With r2SCAN meta-GGA, we obtain for Sr<sub>2</sub>RhZn<sub>3</sub> (Pmm2) a width of hyperbolic range of 0.00 eV and a mean interband ε2 from 800 to 2500 nm of 31. Calculations on amorphous silicon zirconium aluminum oxynitride (Si<sub>0.54</sub>Zr<sub>0.25</sub>Al<sub>0.21</sub>O<sub>0.74</sub>N<sub>0.77</sub>) with r²SCAN+rVV10 (remark: a learned potential made the glass) yield a mean Born charge (Al) of 2.86 e, a mean Born charge (N) of -2.53 e, a mean Born charge (O) of -2.19 e, a mean Born charge (Si) of 3.32 e and a mean Born charge (Zr) of 4.67 e. Calculations on LaInGe<sub>2</sub> (P4/mmm) with r2SCAN meta-GGA yield a unscreened plasma energy of free electrons of 7.17 eV, a least unscreened plasma energy over polarisations of 6.77 eV, a lowest plasmon of 13.95 eV, a plasmonic quality −ε1/ε2 at 633 nm of 0.98, a sunlight absorbed by an opaque piece of 25 % and a daylight through a 10 nm film of 24 %. With r²SCAN+U, we obtain for U<sub>2</sub>Ta<sub>6</sub>O<sub>19</sub> (Cmcm) an other spins edge below the valence band top of 2.19 eV and an other spins edge above the conduction band bottom of 0.11 eV. Calculations on TaNb4Mo (Cmmm) (+1% uniaxial strain along [100]) with r2SCAN meta-GGA yield a lowest optical phonon at the zone centre (negative if imaginary) of 114.7 cm⁻¹. Calculations on InSbSe (Cm) with r²SCAN + spin-orbit coupling yield a undoped conductivity over relaxation time (best conducting, 600 K) of 6e-05 ×10¹⁸ per Ω m s, a undoped conductivity over relaxation time (best conducting, 900 K) of 0.0048 ×10¹⁸ per Ω m s, a undoped conductivity over relaxation time (second, 600 K) of 3.7e-05 ×10¹⁸ per Ω m s, a undoped conductivity over relaxation time (second, 900 K) of 0.0035 ×10¹⁸ per Ω m s, a undoped conductivity over relaxation time (third, 600 K) of 3.7e-05 ×10¹⁸ per Ω m s and a undoped conductivity over relaxation time (third, 900 K) of 0.0033 ×10¹⁸ per Ω m s. Calculations on TiCoGa<sub>5</sub> (P4/mmm) with r2SCAN meta-GGA yield a formation energy of -0.32 eV per atom. Calculations on Rb<sub>3</sub>RhH<sub>6</sub> (Fm-3m) (uniaxial [110] strain of -2.4%) with HSE06+BSE yield a refractive index at 589 nm with excitons of 2.001.